r2SCAN+rVV10 run on 1T-VS2 finished: exfoliation energy = 23.7 meV/Å²